| Formula | Symmetry | Theory | n(Bi 6s) per atom summed over filled states | VBM-referenced center of mass of the occupied Bi 6s partial DOS [eV] | n(Bi 6p) per atom summed over filled states | VBM-referenced center of mass of the occupied Bi 6p partial DOS [eV] | n(Mo 4d) per atom summed over filled states | VBM-referenced center of mass of the occupied Mo 4d partial DOS [eV] |
|---|---|---|---|---|---|---|---|---|
| BiMoO4F | C2/m | DFT-r2SCAN | 1.8 | -7.33 | 1.1 | -4.03 | 3.4 | -3.85 |